monoclinic CaH3SBr3 (space group No. 8) by r²SCAN+rVV10 shifted to the HSE06 gap => refractive index at long wavelengths 1.83, electronic permittivity 3.34, refractive index at 589 nm 1.87, birefringence at long wavelengths 0.026, birefringence at 589 nm 0.029, Abbe number 31